First-principles data

| formula | symmetry | theory | result | measured |
|---|---|---|---|---|
| ZrN (zirconium nitride) | P6₃/mmc | r²SCAN, harmonic, at constant volume | CV(298 K) from r2SCAN harmonic phonons 38.6 J/(mol K) | ZrN (NaCl type, Fm-3m): heat capacity = 40.38 J/(mol K) (298.16 K) |
| La2NiPtN | P4/mmm | r²SCAN | distance to the convex hull 112 meV per atom; cohesive energy 5.62 eV atom⁻¹; N(EF) 0.64 per eV per atom; bare electronic specific heat coefficient γ 7.50 mJ/(mol K²); mass density 9.20 g/cm³; formation enthalpy with spin-orbit coupling -1.008 eV atom⁻¹ | - |
| intermetallic Hf₂Fe₂Al | Immm | r²SCAN | distance to the convex hull 148 meV per atom; cohesive energy 5.33 eV atom⁻¹; N(EF) 0.53 per eV per atom; bare electronic specific heat coefficient γ 6.30 mJ/(mol K²); mass density 10.14 g/cm³; formation enthalpy with spin-orbit coupling -0.205 eV atom⁻¹ | - |
| TlSe-type TlS | - | r²SCAN+rVV10 | isochoric molar heat capacity at 50 K 24.6 J/(mol K); isochoric molar heat capacity at 100 K 36.4 J/(mol K); isochoric molar heat capacity at 200 K 45.2 J/(mol K); isochoric molar heat capacity at 298 K 47.6 J/(mol K); isochoric molar heat capacity at 600 K 49.2 J/(mol K); isochoric molar heat capacity at 1000 K 49.6 J/(mol K) | - |